{"formula": "Pd2In3", "sg": "P-3m1", "xc": "r2SCAN", "real relative permittivity (n² − k²) at 633 nm": -3.6, "optical dielectric constant (imaginary part, 633 nm)": 22}
{"formula": "monoclinic Ag2 Cu1 In2", "sg": "C2/c, #15", "xc": "r2SCAN", "real relative permittivity (n² − k²) at 633 nm": -29, "optical dielectric constant (imaginary part, 633 nm)": 24}
{"formula": "orthorhombic Er1 Ru1 Si1", "sg": "Pnma, #62", "xc": "r2SCAN", "real relative permittivity (n² − k²) at 633 nm": 4.2, "optical dielectric constant (imaginary part, 633 nm)": 18}
{"formula": "tetragonal Co2 Cr1 Zn1", "sg": "P4/mmm, #123", "xc": "r2SCAN", "real relative permittivity (n² − k²) at 633 nm": 6.0, "optical dielectric constant (imaginary part, 633 nm)": 34}